DFT results

[r2SCAN+rVV10] monolayer PdS2 on VSe2: unrelaxed work of adhesion = 0.296 J m⁻², sheet-to-surface distance = 3.14 Å, WF of the contact = 5.218 eV, change in E_vac after adding the 2D layer = -0.055 eV
[HSE06] orthorhombic Mg7 O10 Zn3 (Pmmn, no. 59), carriers: electrons: minimum eigenvalue of the electron effective mass tensor at the HSE06 level = 0.34 m0, me* (HSE06, heaviest direction) = 26.66 m0, assured electron density-of-states effective mass (HSE06) = 0.56 m0, n-type Fermi surface complexity factor Nv*K* from HSE06 = 1.1, assured Nv*K* for electrons (HSE06) = 1.1, minimum same-k energy spacing from the lowest conduction band to the next near the conduction band minimum in HSE06 = 0.47 eV
[HSE06] monoclinic Ni2 W1 (C2/m, no. 12): volume per atom = 12.1 Å³/atom
[r2SCAN] Ca2Sc2Pb2O (I4/mmm): mass density = 6.07 g/cm3, energy relative to the most stable decomposition products = -44 meV atom⁻¹, atomization energy per atom = 4.43 eV atom⁻¹, Fermi-level density of states = 0.11 per eV per atom
[r2SCAN] CaY2TiO6 (R3): minimum optical phonon frequency ω_min at the Γ point (imaginary modes negative) = 153.4 cm-1, average electronic part of the relative permittivity = 4.206, directionally averaged long-wavelength refractive index = 2.051, extraordinary minus ordinary refractive index = -0.063
[r2SCAN] tetragonal Ta2 Ti1 W3 (P4/mmm, no. 123): real part of the dielectric constant at a wavelength of 633 nm = -1.7, imaginary relative permittivity (2nk) at 633 nm = 14
[r2SCAN] triclinic Ag1 Au1 F6 H1 (P1, no. 1): effective electron mass m*e (∥ [101]) = 3.9 m0, electron effective mass along a direction 13° from [10−1] = 23 m0
[HSE06] Ta2NbAsP2 (Amm2), -3% uniaxial strain along [001], other dimensions held: minimum optical phonon frequency ω_min at the Γ point (imaginary modes negative) = 145.2 cm-1
[r2SCAN] cubic Ag6 Cu6 S12 Sb4 Se1 (I-43m, no. 217): EFG Vzz (Sb) = -22.6 ×10²¹ V/m², Sb quadrupolar asymmetry parameter ηQ = 0.00, unsigned quadrupole coupling constant (QCC) of Sb = 296 MHz, maximum antimony nuclear quadrupole resonance (NQR) frequency = 88.9 MHz, EFG Vzz (Se) = 0.00 ×10²¹ V/m², EFG Vzz (S) = 10.4 ×10²¹ V/m²
[r2SCAN] orthorhombic La1 P1 S1 (Pnma, no. 62): lanthanum 5d occupation number per atom = 1.9, lanthanum 4f occupation number per atom = 0.2, EF-referenced center of mass of the occupied La 4f partial DOS = -1.91 eV, phosphorus 3p occupation number per atom = 3.5, sulfur 3p occupation number per atom = 4.7, EF-referenced center of mass of the occupied S 3p partial DOS = -2.55 eV
[HSE06] MgHgBeS3 (Imm2): cell length a = 3.796 Å, lattice parameter b = 3.818 Å, unit-cell parameter c = 17.01 Å, mass density = 4.448 g/cm3, average distance from each atom to its closest neighbor = 2.319 Å, minimum first-shell coordination distance d_min of Hg = 2.529 Å
[HSE06+SOC] trigonal Mg2 Se1 Te1 (P3m1, no. 156), electron transport: absolute Seebeck coefficient S(T = 900 K) at doping level N = 1e+18 cm⁻³ = -443 μV/K, absolute Seebeck coefficient S(T = 900 K) at doping level N = 1e+19 cm⁻³ = -250 μV/K, absolute Seebeck coefficient S(T = 900 K) at doping level N = 1e+20 cm⁻³ = -93 μV/K
[r2SCAN] Hf2TiPt4Sb4 (I-42m): electron Fröhlich coupling constant = 0.138, polaron binding energy for electrons = 3.3 meV, electron polaron effective mass = 0.36 m0, hole–LO-phonon Fröhlich coupling αh = 0.171, hole polaron binding energy = 4.0 meV, hole effective mass including the polaron correction = 0.48 m0
[PET-OMat-S (machine-learned potential)] tetragonal Co4 Rh1 (I4/m, no. 87): elastic stiffness c44 = 126.3 GPa, highest phonon frequency at q = 0 for the cell used in the calculation = 225.8 cm-1, Voigt-Reuss-Hill Poisson ratio ν_VRH = 0.255, longitudinal wave velocity of the polycrystalline aggregate = 5.123 km/s, transverse sound velocity vt of the polycrystalline aggregate = 2.937 km/s, θD from the mean sound velocity = 428.3 K
[a learned potential] amorphous Si54Al25Y11Mg10 oxynitride with 6% N: ρ = 2.844 g/cm3, number density (ρN) = 75.400 atoms/nm³, mean coordination of the cations = 4.421
[PBEsol] hexagonal Ga4 Sr1 Zn1 (P6/mmm, no. 191): minimum optical phonon frequency ω_min at the Γ point (imaginary modes negative) = 52.08 cm-1